DFT results

Formula, Symmetry, Case, Functional, Result
CrTi₂F₉, #5, -, r²SCAN+U and HSE06, "ω_LO,max 719 1/cm"
La2Au5Ge3, Ibam, -, DFT (r2SCAN), N(E_F) 0.40 per eV per atom
BaSrPb₄Te₆, #12, "ε = -3.6% along [010], all other strain components zero", r²SCAN+SOC, calculated VBM–CBM gap 0.72 eV
Sb4S3Se3, -, "sheet, +2% biaxial strain in its plane", HSE06@PBE, calculated lowest direct band-gap energy E_dir 1.835 eV